CsCu<sub>6</sub>O<sub>8</sub> (#71)
functional: r2SCAN meta-GGA
compression modulus: 27 GPa

Zr<sub>2</sub>BrCl<sub>3</sub> (#187)
functional: r²SCAN+rVV10
compression modulus: 39 GPa